Computed values

| crystal | symmetry | functional | constant-volume temperature coefficient of the bandgap at 300 K [meV/K] | zero-point vibrational correction to the bandgap without lattice expansion [meV] | explicit electron-phonon contribution to the E_g shift at 300 K (zero-point plus thermal) [meV] |
|---|---|---|---|---|---|
| olivine-type calcium thiosilicate | - | DFT (r2SCAN) | -0.70 | -257 | -383 |
| LiSr3NbO6 | R-3c | DFT (r2SCAN) | -0.70 | -590 | -690 |